Computed values

Tl<sub>2</sub>OCl<sub>3</sub> [P-3m1] | vdW-DF3-opt2 | area-normalized exfoliation energy: 13.2 meV/Å²
SrGe<sub>2</sub>Br<sub>6</sub> [R3] | rev-vdW-DF2 | area-normalized exfoliation energy: 17.8 meV/Å²
TlCdClF2 [P4mm] | rev-vdW-DF2 | area-normalized exfoliation energy: 64.2 meV/Å² | single-layer E<sub>vac</sub> − E<sub>VBM</sub> (E<sub>vac</sub> − E<sub>F</sub> for a metal): 5.80 eV | areal magnetization of an isolated monolayer: 0 μB per nm² | calculated minimum vertical gap of the isolated monolayer minus its band gap: 0.07 eV | calculated band gap increase from bulk to freestanding monolayer: -1.44 eV
TaTe<sub>4</sub>I [P-1] | r2SCAN+rVV10 | area-normalized exfoliation energy: 18.0 meV/Å² | single-layer E<sub>vac</sub> − E<sub>VBM</sub> (E<sub>vac</sub> − E<sub>F</sub> for a metal): 5.34 eV | areal magnetization of an isolated monolayer: 0 μB per nm² | calculated minimum vertical gap of the isolated monolayer minus its band gap: 0.08 eV | calculated band gap increase from bulk to freestanding monolayer: 0.29 eV
ZrTiTe<sub>4</sub> [P2/m] | r2SCAN+rVV10 | area-normalized exfoliation energy: 21.9 meV/Å² | non-dispersion part of the exfoliation energy: 5.9 meV/Å²
MnTi<sub>2</sub>Br<sub>6</sub> [P-31m] | r2SCAN+U+rVV10 | area-normalized exfoliation energy: 12.5 meV/Å²
CdI2-type hafnium ditelluride | r2SCAN+rVV10 | area-normalized exfoliation energy: 19.9 meV/Å² | non-dispersion part of the exfoliation energy: 4.8 meV/Å²
Mg2TeBr2 [R-3m] | vdW-DF-cx | area-normalized exfoliation energy: 13.7 meV/Å²